First-principles data

Within r2SCAN with HSE06 band edges, a film of Zr3In on AlGaN2(0001) (remark: this method failed its lab check) is found to have an n-type SBH of 1.36 eV and a p-type SBH of 2.82 eV.